First-principles data

1. Y2Al2Ge2C (space group I4/mmm): r2SCAN meta-GGA mean Bader basin volume V_Bader of Y 15.7 Å3, mean Bader basin volume V_Bader of Al 6.5 Å3, mean Bader basin volume V_Bader of Ge 32.1 Å3, mean Bader basin volume V_Bader of C 17.8 Å3
2. Rb2ScSi4O10F (space group P21/m): r2SCAN meta-GGA avg. Bader charge (Rb) 0.89 e, avg. Bader charge (Sc) 2.23 e, avg. Bader charge (Si) 3.34 e, avg. Bader charge (O) -1.65 e, avg. Bader charge (F) -0.81 e